DFT (PBEsol) gives monoclinic ZrSi3C2Ge2 (Cm) a cell volume of 234.8 Å³ and a number of formula units Z of 2.

DFT (r2SCAN) predicts that HfZr2Ag (Cmmm) has a volume of the conventional unit cell of 171.2 Å³, a number of formula units Z of 2 and a volume per atom of 21.40 Å³.

r2SCAN+D3(BJ) gives monoclinic In6Se5S (Cm) a unit cell volume (24 atoms) of 697.3 Å³.

DFT (PBEsol) predicts that SrIrRhB2 (I-4m2) has a unit cell volume (Z = 2) of 157.6 Å³.

hybrid DFT (HSE06) predicts that tetragonal NaLaTa2O7 (I-4m2) has a volume of the unit cell (Z = 2) of 323.2 Å³.

DFT (r2SCAN) predicts that Be10Si3O16 (P-4) has a unit cell volume of 232.3 Å³ and a number of atoms in the cell of 29.

DFT (r2SCAN) gives cubic BaTaO3 (Pm-3m) a unit-cell volume (Z = 1) of 68.50 Å³ and a volume per atom of 13.70 Å³.

DFT (r2SCAN) predicts that cubic Zn(NO3)2 (Pa-3) has a conventional cell volume of 419.0 Å³ and a number of atoms in the cell of 36.

DFT (r2SCAN) gives CaYRhAg (P4mm) a cell volume of 88.76 Å³ and a number of atoms in the cell of 4.

DFT (PBEsol) gives cubic ZnO (F-43m) a unit-cell volume of 94.24 Å³ and a number of atoms in the cell of 8.

PBE+D3(BJ) gives cubic AlP a cell volume V (Z = 4) of 162.1 Å³ and a volume per atom of 20.27 Å³.

hybrid DFT (HSE06) gives monoclinic Zr2NbMo5 (C2/m) a unit cell volume (16 atoms) of 271.3 Å³.

vdW-DF-cx gives marcasite-type RuSb2 (Pnnm) a volume of the unit cell (6 atoms) of 127.1 Å³.

PET-OMat-S (machine-learned potential) predicts that hexagonal LaFe2Si (P63/mmc) has a unit cell volume of 148.5 Å³ and a number of atoms in the cell of 8.

DFT (r2SCAN) gives tetragonal KLiO (P4/nmm) a conventional cell volume of 77.64 Å³, a number of atoms in the cell of 6 and a volume per atom of 12.94 Å³.

DFT (r2SCAN) gives La23Mg4Rh7 (P63mc) a unit cell volume (68 atoms) of 2089 Å³.

DFT (r2SCAN) predicts that B2 RuAl (Pm-3m) has a unit cell volume of 26.52 Å³ and a number of formula units Z of 1.

DFT (PBEsol) gives orthorhombic Ag2GeSSe2 (Cmc21) a unit cell volume of 566.6 Å³, a number of atoms in the cell of 24 and a volume per atom of 23.61 Å³.

DFT (r2SCAN) predicts that tetragonal BaCaMnO4 (I4mm) has a unit-cell volume (Z = 2) of 185.4 Å³.

DFT (r2SCAN) gives hexagonal TiW2MoC4 (P63/mmc) a volume of the unit cell of 163.8 Å³ and a number of formula units Z of 2.

r2SCAN+D3(BJ) gives monoclinic W2Mo3S9Se (Cm) a unit-cell volume of 545.2 Å³ and a number of formula units Z of 2.

PET-OMat-S (machine-learned potential) gives InAlBi2 (R-3m) a unit cell volume (hexagonal axes) of 348.5 Å³ and a number of formula units Z of 3.

r2SCAN+D3(BJ) predicts that monoclinic ZrSn3Se7S (Cm) has a unit cell volume of 621.9 Å³ and a number of atoms in the cell of 24.

DFT (r2SCAN) predicts that monoclinic SrNb2C2 (P2/m) has a unit cell volume (5 atoms) of 87.99 Å³.